formula  symmetry  functional  remark  result
CaMnF6  R-3  r2SCAN meta-GGA  doubtful: two programs disagree under PBEsol  unit cell volume (hexagonal axes, Z = 3) 331.8 Å³
rhombohedral C9H6N12S4Zn4  R3m, No. 160  r2SCAN+rVV10  -  unit-cell volume (hexagonal axes) 1366 Å³; number of atoms in the cell 105
tetragonal vanadium digermanide (VGe2)  I4/mmm, No. 139  r2SCAN meta-GGA  -  unit-cell volume 86.85 Å³; number of atoms in the cell 6
orthorhombic Ga3AsBi2  Imm2, No. 44  MACE-MPA-0 (machine-learned potential)  -  cell volume 354.5 Å³; number of formula units Z 2; volume per atom 29.54 Å³
orthorhombic Cr2GeO5  Pmmn, No. 59  r2SCAN+U  -  unit cell volume (16 atoms) 172.0 Å³; volume per atom 10.75 Å³
hexagonal Li5Se  P-62m, No. 189  MACE-MPA-0 (machine-learned potential)  -  unit cell volume 99.56 Å³; number of formula units Z 1
orthorhombic PtSiS  Pmn2_1, No. 31  r2SCAN+rVV10  -  unit cell volume (Z = 2) 99.96 Å³
fluorite-type Al2Cu  Fm-3m  r2SCAN+rVV10  -  cell volume V 187.4 Å³; number of atoms in the cell 12
orthorhombic LaZrNO2  I2_12_12_1, No. 24  DFT (PBEsol)  -  unit cell volume 278.0 Å³; number of atoms in the cell 20; volume per atom 13.90 Å³
MgHgSn2As3P  P1  MACE-MPA-0 (machine-learned potential)  -  conventional cell volume 224.1 Å³; number of formula units Z 1
tetragonal RbKNa2Se2  P4mm, No. 99  PBEsol+D3(BJ)-ATM  -  volume of the unit cell 166.1 Å³; number of formula units Z 1
Mg3N2  P63/mmc  PET-OMAD-S (machine-learned potential)  -  unit cell volume (Z = 2) 126.0 Å³
rhombohedral Ca2Zn3O5  R3m, No. 160  DFT-LDA  -  unit cell volume (hexagonal axes) 404.3 Å³; number of atoms in the cell 30
orthorhombic Y2MgS4  Pnma, No. 62  r2SCAN meta-GGA  -  volume of the conventional unit cell (28 atoms) 691.9 Å³; volume per atom 24.71 Å³
tetragonal Mo5GeB2  I4/mcm, No. 140  DFT-LDA  -  unit-cell volume (Z = 4) 397.8 Å³
Ba3MgTa2Se9  P-3m1  r2SCAN meta-GGA  -  unit cell volume (15 atoms) 409.5 Å³; volume per atom 27.30 Å³
orthorhombic Zn4SSe2Te  Pmm2, No. 25  MACE-MPA-0 (machine-learned potential)  -  cell volume V 194.2 Å³; number of formula units Z 1
monoclinic ordered CdS0.2Te0.8  Cm, No. 8  Stillinger-Weber (force field)  -  conventional cell volume 639.9 Å³; number of atoms in the cell 20
tetragonal Cs2ZnF5  P4/mmm, No. 123  DFT-LDA  -  conventional cell volume 154.2 Å³; number of atoms in the cell 8; volume per atom 19.27 Å³
orthorhombic BIn3Sb2As2  Cmm2, No. 35  r2SCAN meta-GGA  -  unit cell volume (16 atoms) 434.5 Å³
rhombohedral HgZnTe2  R3m, No. 160  DFT-LDA  -  cell volume V (hexagonal axes) 363.3 Å³; number of formula units Z 3; volume per atom 30.28 Å³
monoclinic Ho2Ir2Si  C2/c, No. 15  r2SCAN meta-GGA  -  cell volume (Z = 4) 387.4 Å³; volume per atom 19.37 Å³
orthorhombic Hf2TiVO8  Pmm2, No. 25  r2SCAN meta-GGA  -  unit-cell volume (12 atoms) 149.9 Å³
LiPt2Al4  R-3m  DFT (PBEsol)  -  conventional cell volume (hexagonal axes, 21 atoms) 318.8 Å³; volume per atom 15.18 Å³